First-principles data

We ran r2SCAN+U on rhombohedral CrLu3O6 [R-3, rhombohedral] and found that its unit cell volume (hexagonal axes) is 765.0 Å³ and its number of atoms in the cell is 60.
We ran DFT-PBEsol on tetragonal GaIn2Zr3 [P4/mmm, tetragonal] and found that its conventional cell volume is 121.3 Å³, its number of formula units Z is 1 and its volume per atom is 20.22 Å³.
When LaSi3N5 [P212121] is calculated with DFT-r2SCAN, the unit cell volume is 427.3 Å³ and the number of atoms in the cell is 36.
We ran r2SCAN+U on rhombohedral Ga3O7V [R3m, rhombohedral] and found that its conventional cell volume (hexagonal axes) is 392.0 Å³ and its number of formula units Z is 3.
When tetragonal CaNiSi3 [I4mm, tetragonal] is calculated with DFT-r2SCAN, the unit-cell volume is 159.3 Å³ and the number of atoms in the cell is 10.
We ran DFT-r2SCAN on rhombohedral MnNi [R-3m, rhombohedral] and found that its unit cell volume (hexagonal axes) is 146.8 Å³ and its number of atoms in the cell is 12.
When rhombohedral AlB2BiO6 [R-3, rhombohedral] is calculated with r2SCAN0, the unit-cell volume (hexagonal axes) is 300.3 Å³, the number of formula units Z is 3 and the volume per atom is 10.01 Å³.
We ran DFT-r2SCAN on hexagonal InPt2Sb [P-6m2, hexagonal] and found that its volume of the unit cell (4 atoms) is 81.56 Å³.